trigonal Al₄V₂O₉ (#165) | r2SCAN+U | cell volume V (Z = 2): 272.4 Å³
orthorhombic Na₂SnCl₄ (#65) | PET-OMat-S (machine-learned potential) | cell volume V: 395.7 Å³ | number of atoms in the cell: 14 | volume per atom: 28.27 Å³